Simulation summary

monoclinic Sr2CaWO6 (space group C2/m, no. 12) by r2SCAN shifted to the HSE06 gap => refractive index in the long-wavelength limit 2.01, optical permittivity ε_opt 4.02, index of refraction at 589 nm 2.06, optical anisotropy Δn in the long-wavelength limit 0.017, Δn at 589 nm 0.019, V-number 28
tetragonal CsNaHgTe2 (space group I-4m2, no. 119) by SevenNet-l3i5 (machine-learned potential) => shear modulus (VRH average) 5.97 GPa, Young's modulus (Voigt–Reuss–Hill average) 15.90 GPa, elastic stiffness c11 33.95 GPa, elastic stiffness c12 9.69 GPa, elastic stiffness c13 10.67 GPa, elastic stiffness c33 17.70 GPa
trigonal Sc2MnRh3 (space group P-3m1, no. 164) by r2SCAN => ΔEf -0.91 eV/atom
cubic Fe2AlSi (space group Pm-3m, no. 221), neutral Al-site vacancy (8-fold site), 32-atom simulation cell by PBEsol+DMFT => largest screened d-shell local moment in the paramagnetic phase 0.605 Bohr magnetons, largest instantaneous d-shell magnetic moment 1.739 Bohr magnetons
rhombohedral Bi3InSe6 (space group R3m, no. 160), holes in the valence band by HSE06 with spin–orbit coupling => absolute Seebeck coefficient S(T = 900 K) at doping level N = 1e+18 cm⁻³ -94 uV/K, absolute Seebeck coefficient S(T = 900 K) at doping level N = 1e+19 cm⁻³ 151 uV/K, absolute Seebeck coefficient S(T = 900 K) at doping level N = 1e+20 cm⁻³ 193 uV/K, absolute Seebeck coefficient S(T = 900 K) at doping level N = 1e+21 cm⁻³ 123 uV/K
monoclinic Co2Ru4Ni6Cu3 (space group C2/m, no. 12), uniaxially strained by -1.5% along [010] by HSE06 (remark: doubtful: the cells may be in different spin or electronic states, so their differences needn't come from the stated change) => N(E) within ~0.4 eV of EF 0.404 states/eV per atom, spin polarization around the Fermi energy 0.55 %, largest atomic spin magnetic moment 2.238 Bohr magnetons, energy relative to the unstrained structure -0.858 meV atom⁻¹, σ_uniaxial (tensile > 0) -5.406 GPa
NiTlSe (space group C2/m) by r2SCAN => ΔEf -0.25 eV/atom
hexagonal YRh3 (space group P6_3/mmc, no. 194) by r2SCAN => absorption cross section per particle volume (C_abs/V) for a small sphere immersed in water, 400 to 700 nm 13 μm²/μm³, absorption cross section per particle volume (C_abs/V) for a small sphere immersed in water, 700 to 1350 nm 3.3 μm²/μm³
rhombohedral Y2MnCo (space group R3m, no. 160) by r2SCAN+rVV10 => K 52.4 GPa
tetragonal BaRhZn2In (space group P4/mmm, no. 123) by r2SCAN => average net Bader charge per Ba atom 1.22 e, average net Bader charge per Rh atom -1.10 e, average net Bader charge per Zn atom -0.04 e, average net Bader charge per In atom -0.04 e
orthorhombic CsCuO (space group Cmcm, no. 63), calculated at 300 K by r2SCAN+rVV10 => size of cubic forces relative to harmonic forces in per cent for classical thermal motion 24, % of heat-carrying phonon scattering from 4ph processes 18, percentage contribution of tunneling to thermal conductivity 7
rhombohedral Sb3Ga2As5 (space group R3m, no. 160) by optB88-vdW => N(E) within ~0.2 eV of EF 0.221 states/eV per atom